Calculated properties

Compound	Symmetry	Theory	Volume [Å³/atom]
BSi2P	I-42d	PET-OMat-S+D3(BJ) (machine-learned potential)	14.9
Mg3AgGa	C2/m	DFT (r2SCAN)	19.2
GaBNP	No. 156	PET-OMat-S (machine-learned potential)	12.0
MnS2O6F2	P-3	r2SCAN+rVV10	13.6